According to r²SCAN+rVV10, CaScSbTe (P4/mmm) has a volume of the conventional unit cell (4 atoms) of 112.8 Å³.
According to MACE-MPA-0 (machine-learned potential), Li2DyIn (Fm-3m) has a volume of the conventional unit cell (16 atoms) of 321.0 Å³.
According to MACE-MPA-0 (machine-learned potential), BaPbTiSnO6 (Pm) has a volume of the conventional unit cell (Z = 1) of 138.7 Å³.
At the r2SCAN level, Nb10Ga3Sn3 (Fmm2) shows a volume of the conventional unit cell of 1151 Å³, a number of formula units Z of 4 and a volume per atom of 17.98 Å³.
At the r2SCAN level, BaSiS3 (C2/m) shows a volume of the conventional unit cell (20 atoms) of 508.7 Å³ and a volume per atom of 25.43 Å³.
According to r2SCAN, CdTiO3 (Pnma) has a volume of the conventional unit cell of 221.2 Å³ and a number of formula units Z of 4.
According to MACE-MPA-0+D3(BJ) (machine-learned potential), NaScSe2 (R3m) has a volume of the conventional unit cell (hexagonal axes) of 272.4 Å³ and a number of formula units Z of 3.
According to SevenNet-0 (machine-learned potential), rock-salt LiF has a volume of the conventional unit cell (8 atoms) of 68.33 Å³.
According to r2SCAN, ordered GeS0.4Se0.6 (I4/mmm) has a volume of the conventional unit cell of 425.2 Å³ and a number of atoms in the cell of 20.
According to LDA, NiO (R-3m) has a volume of the conventional unit cell (hexagonal axes, Z = 3) of 50.37 Å³.
At the r2SCAN level, HgVO3 (R-3c) shows a volume of the conventional unit cell (hexagonal axes) of 328.2 Å³, a number of formula units Z of 6 and a volume per atom of 10.94 Å³.
According to r2SCAN, InY6Li (P-6m2) has a volume of the conventional unit cell of 235.8 Å³, a number of atoms in the cell of 8 and a volume per atom of 29.47 Å³.
According to r²SCAN+U, KTlNpCl6 (P-31c) has a volume of the conventional unit cell of 630.2 Å³, a number of atoms in the cell of 18 and a volume per atom of 35.01 Å³.
According to LDA, Sn3C5 (P-43m) has a volume of the conventional unit cell of 98.64 Å³ and a number of atoms in the cell of 8.
According to r2SCAN, NbRu2Ir (P4/mmm) has a volume of the conventional unit cell (Z = 1) of 58.40 Å³.
According to r²SCAN+rVV10, In2Sn5Bi2 (C2/m) has a volume of the conventional unit cell (18 atoms) of 504.0 Å³.
At the r²SCAN+rVV10 level, Ag6(TeO6)(O2) (P-1) shows a volume of the conventional unit cell of 220.7 Å³ and a number of formula units Z of 1.
According to PBEsol, CdAsP (I212121) has a volume of the conventional unit cell of 276.5 Å³ and a number of formula units Z of 4.
According to r²SCAN+rVV10, Pd2P3S (P21) has a volume of the conventional unit cell of 193.1 Å³ and a number of atoms in the cell of 12.
At the rVV10 level, Ta2Se (P4/nmm) shows a volume of the conventional unit cell of 118.6 Å³, a number of atoms in the cell of 6 and a volume per atom of 19.76 Å³.
At the r2SCAN level, TmPtP (P-6m2) shows a volume of the conventional unit cell (Z = 1) of 55.05 Å³ and a volume per atom of 18.35 Å³.
According to SevenNet-l3i5 (machine-learned potential), Sn7C (Pm) has a volume of the conventional unit cell of 242.9 Å³ and a number of formula units Z of 1.
At the r2SCAN level, MnCo3B4 (Pm) shows a volume of the conventional unit cell of 62.56 Å³ and a number of atoms in the cell of 8.
At the MACE-MPA-0 (machine-learned potential) level, Cu2SnGeO6 (R3) shows a volume of the conventional unit cell (hexagonal axes) of 328.7 Å³, a number of atoms in the cell of 30 and a volume per atom of 10.96 Å³.
According to r2SCAN, Sm5Ga2Bi (I4/mcm) has a volume of the conventional unit cell of 913.0 Å³ and a number of formula units Z of 4.
At the r²SCAN+rVV10 level, K2VS2F (P-3m1) shows a volume of the conventional unit cell (Z = 2) of 237.2 Å³.
According to r2SCAN, ZrFe4Ru (F-43m) has a volume of the conventional unit cell of 331.7 Å³, a number of formula units Z of 4 and a volume per atom of 13.82 Å³.
At the MACE-MPA-0 (machine-learned potential) level, GdAuSn (P63mc) shows a volume of the conventional unit cell of 145.8 Å³ and a number of atoms in the cell of 6.
At the vdW-DF2 level, Li2MgSnSe4 (P2/m) shows a volume of the conventional unit cell (Z = 1) of 187.9 Å³.
At the PBEsol level, teepleite (Na2H4BO4Cl) shows a volume of the conventional unit cell (Z = 2) of 249.1 Å³ and a volume per atom of 10.38 Å³.
According to r2SCAN, Cs2AgCuTe2 (Amm2) has a volume of the conventional unit cell of 432.2 Å³ and a number of formula units Z of 2.
At the PBEsol level, Li3Bi (P63/mmc) shows a volume of the conventional unit cell (Z = 2) of 154.1 Å³ and a volume per atom of 19.26 Å³.